First-principles data

r2SCAN+U+rVV10 run on Co2CrBr6 in Pnn2 finished: total magnetic moment per atom = 0.0 Bohr magnetons per atom